Task: estimate the r²SCAN+U+rVV10 result for monoclinic Br1 Cl1 O1 V1 in C2.
Answer: M<sub>tot</sub> 0.00 μB per formula unit

Task: estimate the PBE result for orthorhombic Eu1 In1 Pt2 in Cmcm.
Answer: M<sub>tot</sub> 0.00 μB per formula unit

Task: estimate the r²SCAN+U result for trigonal Cl9 Cs3 Pu2 Sr1 in P-3m1.
Answer: M<sub>tot</sub> 12.0 μB per formula unit

Task: estimate the PBEsol result for hexagonal B2 Fe1 in P6/mmm.
Answer: M<sub>tot</sub> 0.59 μB per formula unit

Task: estimate the r²SCAN+rVV10 result for Hg3O2(SO4) in P-1.
Answer: M<sub>tot</sub> 0.00 μB per formula unit

Q: What does r²SCAN+U+rVV10 give for triclinic Ag1 Cl8 Cu2 Pu1 in P-1?
A: The M<sub>tot</sub> is 1.00 μB per formula unit.

Q: What does r2SCAN give for hexagonal Cu1 Ge1 Ni6 in P-6m2 (remark: another spin order may be lower)?
A: The M<sub>tot</sub> is 2.44 μB per formula unit.

Task: estimate the r2SCAN result for ZrPt in Cmcm.
Answer: M<sub>tot</sub> 0.00 μB per formula unit

Task: estimate the r²SCAN+rVV10 result for monoclinic Cu2 S3 Se1 in P2<sub>1</sub>.
Answer: M<sub>tot</sub> 0.00 μB per formula unit

Task: estimate the r2SCAN result for cubic C16 Hf15 W1 in Im-3m.
Answer: M<sub>tot</sub> 0.00 μB per formula unit

Q: What does r2SCAN give for rhombohedral N8 Sc2 Zr5 in R-3m?
A: The M<sub>tot</sub> is 0.00 μB per formula unit.

Q: What does r2SCAN give for cubic P1 Rh6 Sc2 in Fm-3m (remark: the magnetic order is undecided)?
A: The M<sub>tot</sub> is 0.00 μB per formula unit.